Within r2SCAN, RbNaGeO₃ (Pna2₁) is found to have a main component Vzz of the EFG tensor at Rb of -3.23 ×10²¹ V/m², an EFG asymmetry (Rb) of 0.90, a Rb quadrupolar coupling constant CQ (absolute value) of 10.4 MHz, a highest nuclear quadrupole resonance frequency of rubidium of 5.87 MHz, a main component Vzz of the EFG tensor at Na of 0.31 ×10²¹ V/m² and an EFG asymmetry (Na) of 0.80.
Within r2SCAN, RbNaTlF₃ (P2₁/m) is found to have a main component Vzz of the EFG tensor at Rb of -3.10 ×10²¹ V/m², an EFG asymmetry (Rb) of 0.21, a Rb quadrupolar coupling constant CQ (absolute value) of 10.0 MHz, a highest nuclear quadrupole resonance frequency of rubidium of 5.04 MHz, a main component Vzz of the EFG tensor at Na of 1.31 ×10²¹ V/m² and an EFG asymmetry (Na) of 0.97.
HgBeS₂ (Pmn2₁) was studied in r2SCAN, where its main component Vzz of the EFG tensor at Be equals -0.13 ×10²¹ V/m², its EFG asymmetry (Be) equals 0.29, its Be quadrupolar coupling constant CQ (absolute value) equals 0.166 MHz and its highest nuclear quadrupole resonance frequency of beryllium equals 0.084 MHz.
Within r2SCAN, ZrTa(PO₄)₃ (R3c) is found to have a main component Vzz of the EFG tensor at Zr of 3.94 ×10²¹ V/m², an EFG asymmetry (Zr) of 0.00, a Zr quadrupolar coupling constant CQ (absolute value) of 16.8 MHz, a highest nuclear quadrupole resonance frequency of zirconium of 5.03 MHz, a main component Vzz of the EFG tensor at Ta of -0.058 ×10²¹ V/m² and an EFG asymmetry (Ta) of 0.00.
Within r2SCAN, Ti₃MnRh₂Ga₃ (P6̄2m) is found to have a main component Vzz of the EFG tensor at Ti of 2.20 ×10²¹ V/m², an EFG asymmetry (Ti) of 0.76, a Ti quadrupolar coupling constant CQ (absolute value) of 13.1 MHz, a highest nuclear quadrupole resonance frequency of titanium of 2.64 MHz, a main component Vzz of the EFG tensor at Mn of 2.20 ×10²¹ V/m² and an EFG asymmetry (Mn) of 0.00.
Within r2SCAN, Ca4N2S (Cmcm) is found to have a main component Vzz of the EFG tensor at N of -0.98 ×10²¹ V/m², an EFG asymmetry (N) of 0.45, a N quadrupolar coupling constant CQ (absolute value) of 0.484 MHz, a highest nuclear quadrupole resonance frequency of nitrogen of 0.417 MHz, a main component Vzz of the EFG tensor at S of -2.96 ×10²¹ V/m² and an EFG asymmetry (S) of 0.62.
C12H32CuLi2O18 (P1) was studied in r²SCAN+rVV10, where its main component Vzz of the EFG tensor at Cu equals -8.91 ×10²¹ V/m², its EFG asymmetry (Cu) equals 0.16, its Cu quadrupolar coupling constant CQ (absolute value) equals 47.4 MHz and its highest nuclear quadrupole resonance frequency of copper equals 23.8 MHz.
BiFeO(AsO₄) (P1̄) was studied in r²SCAN+U, where its main component Vzz of the EFG tensor at As equals -3.50 ×10²¹ V/m², its EFG asymmetry (As) equals 0.77, its As quadrupolar coupling constant CQ (absolute value) equals 26.3 MHz and its highest nuclear quadrupole resonance frequency of arsenic equals 14.4 MHz.
Within r2SCAN, silver tetrafluoroaurate (Fddd) is found to have a main component Vzz of the EFG tensor at Ag of -3.99 ×10²¹ V/m², a main component Vzz of the EFG tensor at F of 20.5 ×10²¹ V/m² and an EFG asymmetry (F) of 0.10.
YW₄O₁₂ (Fmmm) was studied in r²SCAN+U, where its main component Vzz of the EFG tensor at Y equals -2.43 ×10²¹ V/m² and its EFG asymmetry (Y) equals 0.27.
Within r²SCAN+U, InCrF₆ (R3̄) is found to have a main component Vzz of the EFG tensor at In of -1.17 ×10²¹ V/m², an EFG asymmetry (In) of 0.00, an In quadrupolar coupling constant CQ (absolute value) of 21.9 MHz, a highest nuclear quadrupole resonance frequency of indium of 3.64 MHz, a main component Vzz of the EFG tensor at Cr of -0.28 ×10²¹ V/m² and an EFG asymmetry (Cr) of 0.00.
K2MoCl2F4 (C2/m) was studied in r²SCAN+U, where its main component Vzz of the EFG tensor at K equals 1.18 ×10²¹ V/m², its EFG asymmetry (K) equals 0.09, its K quadrupolar coupling constant CQ (absolute value) equals 1.73 MHz, its highest nuclear quadrupole resonance frequency of potassium equals 0.864 MHz, its main component Vzz of the EFG tensor at Mo equals -6.95 ×10²¹ V/m² and its EFG asymmetry (Mo) equals 0.36.